Calculated properties

compound  symmetry  functional  remark  result
Ba3NiTa2O9  P-3m1, No. 164  r2SCAN+U  -  unit cell volume 204.0 Å³; number of atoms in the cell 15; volume per atom 13.60 Å³
NaAsSeTe  P3m1, No. 156  MACE-MPA-0 (machine-learned potential)  -  conventional cell volume (Z = 1) 135.0 Å³
Ba2SiTe4  P21/m  r2SCAN  -  cell volume 535.1 Å³; number of atoms in the cell 14
Cs3InCr2Cl9  P-3m1, No. 164  r2SCAN+U+rVV10  -  volume of the unit cell 403.5 Å³; number of formula units Z 1; volume per atom 26.90 Å³
WMo6  C2/m, No. 12  EAM (force field)  -  conventional cell volume 219.8 Å³; number of formula units Z 2; volume per atom 15.70 Å³
Ta2Ir  P63/mmc, No. 194  r2SCAN  -  unit cell volume (6 atoms) 101.2 Å³
CrMn2Fe  Fm-3m, No. 225  r2SCAN  -  unit-cell volume 200.8 Å³; number of formula units Z 4
Ca2ZrSnO6  P4/mmm  rigid-ion Morse (force field)  -  cell volume (10 atoms) 135.0 Å³; volume per atom 13.50 Å³
In2AlP2As  I4/mmm, No. 139  BEEF-vdW  -  unit cell volume (Z = 2) 247.5 Å³
Ca2TiSnO6  P4/mmm, No. 123  MACE-MPA-0 (machine-learned potential)  -  unit cell volume (Z = 1) 126.1 Å³; volume per atom 12.61 Å³
Li2MnSiSe4  I-4, No. 82  PET-OMat-S (machine-learned potential)  -  cell volume 381.4 Å³; number of atoms in the cell 16
Pd3Pt3Ge8  P2/m, No. 10  r2SCAN  -  volume of the unit cell (Z = 1) 245.5 Å³
tetragonal BaTiO3  P4mm, No. 99  r2SCAN  -  cell volume V (Z = 1) 64.90 Å³
ScSbS  P4/nmm, No. 129  r2SCAN  -  cell volume V (Z = 2) 130.9 Å³; volume per atom 21.82 Å³
LiY7Cu16O32  P2, No. 3  B3LYP  -  unit-cell volume (Z = 1) 623.8 Å³
MnFeIn  Pnma  HSE06  doubtful: it relaxed to a cell whose proportions differ from the given one's by over 8%  unit cell volume (12 atoms) 208.8 Å³